Calculated properties

Ta3CuAl2 in P2/m, No. 10 by r²SCAN -> average nearest-neighbor distance at the 12-coordinate Ta site 2.826 Å